{"compound": "Ti2IrGa", "space_group": "Cmmm, No. 65", "method": "r²SCAN", "CIE L*": 78, "a* (CIELAB colour)": 0.00, "CIELAB b* (+ yellow, − blue)": 0.00, "chroma C*": 0.00}
{"compound": "Ba2MgSbAs", "space_group": "Cmc21, No. 36", "system": "mobile electrons", "method": "r2SCAN+SOC", "maximum S²σ/τ at 300 K for abs(S) ≥ 100 μV/K [×10¹⁰ W/(m K² s)]": 3.4, "maximum S²σ/τ at 600 K for abs(S) ≥ 100 μV/K [×10¹⁰ W/(m K² s)]": 11}